Task: estimate the PBEsol+DMFT result for ZnTi2Te4 (space group C2/m).
Answer: electronic heat capacity coefficient 24.150 mJ/(mol K²)

Q: What does PBEsol+DMFT give for Ni6SiAs (space group P4/mmm)?
A: The electronic heat capacity coefficient is 11.072 mJ/(mol K²).

Q: What does PBEsol+DMFT give for VSn3Se8 (space group P-3m1)?
A: The electronic heat capacity coefficient is 45.40 mJ/(mol K²).

Q: What does PBEsol+DMFT give for CrFeH (space group Pmma)?
A: The electronic heat capacity coefficient is 8.097 mJ/(mol K²).